First-principles data

| formula | symmetry | case | functional | remark | thermoelectric power at 300 K and a carrier density of 1e+18 cm⁻³ [μV/K] | thermoelectric power at 300 K and a carrier density of 1e+19 cm⁻³ [μV/K] | thermoelectric power at 300 K and a carrier density of 1e+20 cm⁻³ [μV/K] | thermoelectric power at 300 K and a carrier density of 1e+21 cm⁻³ [μV/K] |
|---|---|---|---|---|---|---|---|---|
| Bi2Te3-type In$_{2}$Te$_{3}$ | - | conduction electrons | r2SCAN + spin-orbit coupling | The undoped crystal's own electrons and holes change the coefficient by 10 μV/K or more up to 10²¹ per cm³ at 300 K, up to 10²¹ at 600 K and up to 10²¹ at 900 K, and the second set's often at heavier doping and lower temperature too. Those values, of which some even have their sign reversed, hang on the overlap, and on giving electrons and holes the same relaxation time. r2SCAN can close a real gap. HSE06 gives these bands no gap | 4 | 4 | 4 | -1 |
| orthorhombic HgGeS | Pmmn | hole carriers | HSE06 + spin-orbit coupling | - | -3 | -3 | 4 | 15 |